Calculated properties

Calculations on the cesium promethium cadmium telluride CsPmCdTe3 (space group Cmcm, #63) with r²SCAN+rVV10 yield a mean electron effective mass of 0.58 m_e.
With r²SCAN+rVV10, we obtain for the (001) surface of CsTaI6 (space group C2/c) a surface energy of 0.20 J/m2.
With r2SCAN, we obtain for K3ReClF6 (space group P4/mbm, #127) a formation energy of -2.65 eV/atom.
With r²SCAN and r²SCAN+rVV10, we obtain for Zn2TeSe (space group R3m) a highest polar longitudinal frequency of 238 cm-1.
Calculations on NiRh5Ga6 (space group C2/m) with r2SCAN yield a mean interband ε2 from 800 to 2500 nm of 28.
Calculations on intermetallic CaAgZn10 (space group Pmmm, #47) with r2SCAN yield a colour CIELAB (L*) of 86, a colour CIELAB (a*) of 0.00, a colour CIELAB (b*) of 0.00 and a colour CIELAB (C*) of 1.
With Boltzmann equation in r²SCAN+U, we obtain for BaFe2O4 (space group Cmc21) (remark: without scattering by spins) a ratio of the best direction's lattice thermal conductivity to the worst's at 300 K by the Boltzmann equation in r2SCAN+U of 1.21, a lattice thermal conductivity in its worst direction at 300 K by the Boltzmann equation in r2SCAN+U of 2.08 W/(m K) and a mean lattice thermal conductivity in r2SCAN+U at 300 K of 2.28 W/(m K).
With r²SCAN+rVV10 shifted to the HSE06 gap, we obtain for the lead neptunium chloride Pb2NpCl8 (space group C2/m, #12) a refractive index at 589 nm (along b) of 1.95, a refractive index at 589 nm (at 38° from c) of 1.98 and a refractive index at 589 nm (at 20° from a) of 2.06.
Calculations on the calcium rhodium fluoride CaRhF6 (space group R-3, #148) with LDA (remark: doubtful: it includes the strain energy of another functional's geometry) yield a formation energy of -2.59 eV/atom.
With r2SCAN, we obtain for UMnGa5 (space group P4/mmm) a mean Bader charge (U) of 1.21 e, a mean Bader charge (Mn) of 0.21 e and a mean Bader charge (Ga) of -0.28 e.
With r2SCAN, we obtain for the lithium oxide Li2O (space group P42/mnm, #136) an electron density of states mass of 0.85 m_e, an effective density of conduction states at 300 K of 2e+19 per cm³, a distance to the next conduction band of 0.01 eV, a hole mass of 1.9 m_e, a hole density of states mass of 2.6 m_e and an effective density of valence states at 300 K of 1.1e+20 per cm³.
Calculations on intermetallic YSc6Zr (space group P-6m2, #187) with r2SCAN yield a permittivity at 633 nm (ε1) of -0.23 and a permittivity at 633 nm (ε2) of 22.
With r²SCAN shifted to the HSE06 gap, we obtain for K2Zn(SeO4)2·6H2O (space group P21/c) a refractive index at 589 nm (perpendicular to the bc plane) of 1.55, a refractive index at 589 nm (along b) of 1.56 and a refractive index at 589 nm (along c) of 1.56.
Calculations on melt-quenched amorphous silicon boron phosphorus oxide (Si0.37B0.34P0.29O1.975) with r²SCAN+rVV10 (remark: a learned potential made the glass; this method failed its lab check; its conductivities tend to be low) yield a Allen-Feldman thermal conductivity at 300 K of 0.741 W/(m K) and a thermal diffusivity at 300 K of 0.423 mm²/s.
Calculations on Cu3VSeS3 (space group R3m, #160) with r2SCAN yield a highest phonon frequency of 457 cm-1, a highest longitudinal phonon frequency at gamma of 454 cm-1, a mean phonon frequency of 221 cm-1, a Debye temperature of the mean phonon frequency of 423 K, a widest phonon gap of 79 cm-1 and a zero point energy of 41.0 meV/atom.
Calculations on Ag(O2)F (space group C2221, #20) with r2SCAN yield an elastic constant (C11) of 28.3 GPa, an elastic constant (C12) of 22.7 GPa, an elastic constant (C13) of 16.6 GPa, an elastic constant (C22) of 58.1 GPa, an elastic constant (C23) of 18.3 GPa and an elastic constant (C33) of 27.9 GPa.
With r2SCAN, we obtain for Sc4BS3 (space group R-3m, #166) a shear modulus of 59 GPa and a Young's modulus of 149 GPa.
Calculations on Pm3S4 (space group I-43d) (no spin) with r²SCAN+rVV10 yield a density of 6.12 g/cm³ and a states at Fermi level of 0.644 per eV per atom.
Calculations on Tm5(BO3)2F9 (space group C2/c) with r2SCAN yield a bulk modulus of 139 GPa.
Calculations on the point defect As_Si (5-fold site) in barium gold silver silicide Ba2Au4AgSi3 (space group C222, #21) (substitution level 1/9) with PBEsol yield a substitution energy of -0.37 eV.
With r²SCAN+U and HSE06, we obtain for the barium iron niobium oxide Ba2FeNbO6 (space group Fm-3m, #225) a strongest infrared line of 165 cm-1, a strongest infrared line's intensity of 9604 km/mol, a total infrared intensity of 15405 km/mol and a highest polar longitudinal frequency of 692 cm-1.
With r2SCAN, we obtain for the barium palladium chromium oxide Ba2PdCrO6 (space group P-3m1, #164) (remark: elastically unstable) a density of 6.20 g/cm³.
With r²SCAN+rVV10, we obtain for Sr(SH)2·2H2O (space group C2/m) a volume of 12.8 Å³/atom.
Calculations on the scandium nickel carbide ScNi3C (space group Pm-3m, #221) with r2SCAN yield an electrons per atom (filled shells, Sc 3d) of 1.8, a band centre from the Fermi level (filled shells, Sc 3d) of -2.95 eV, an electrons per atom (filled shells, Ni 3d) of 8.8, a band centre from the Fermi level (filled shells, Ni 3d) of -2.37 eV, an electrons per atom (filled shells, C 2p) of 3.7 and a band centre from the Fermi level (filled shells, C 2p) of -5.52 eV.
Calculations on the point defect V_N (q = 0) in yttrium scandium nitride YScN2 (space group Pna21, #33) (N-rich chemical potentials) with r2SCAN yield a formation energy of 3.83 eV.
With r2SCAN, we obtain for the half-Heusler YAuSn(311) surface (outermost layer a half layer of Au, subsurface Sn, from the bulk band edges) a surface electron affinity of 3.90 eV.
Calculations on intermetallic CrRuZn (space group I4mm, #107) with r2SCAN yield a unscreened plasma energy of free electrons of 2.42 eV, a least unscreened plasma energy over polarisations of 0.82 eV, a lowest plasmon of 14.15 eV, a sunlight absorbed by an opaque piece of 42 %, a daylight through a 10 nm film of 13 % and a width of hyperbolic range of 0.00 eV.
With LDA, we obtain for intermetallic BaSrAgBi (space group F-43m, #216) a volume of 31.9 Å³/atom.
Calculations on the Cu2AsSe2S(010) surface (space group Cmc21, #36) (t_film = 7.3 Å) with HSE12 yield a work function of 6.03 eV.
With LDA, we obtain for the titanium aluminum germanide TiAl2Ge (space group I4/mmm, #139) a bulk modulus of 122 GPa.
With r2SCAN, we obtain for Fe5CoP3 (space group Amm2) a density of 7.31 g/cm³, an energy above competing phases of 13 meV/atom, a cohesive energy of 4.59 eV/atom and a states at Fermi level of 0.34 per eV per atom.
With r²SCAN+rVV10, we obtain for In2Se2S (space group I41md, #109) a shear modulus of 8 GPa and a Young's modulus of 20 GPa.